DFT results

Crystal & Space group & Method & E$_f$ [eV/atom] \\
\hline
Cs$_2$BaF$_4$ & I-42d & r2SCAN & -3.37 \\
YNb$_6$Sn$_6$ & P6/mmm & r2SCAN & -0.36 \\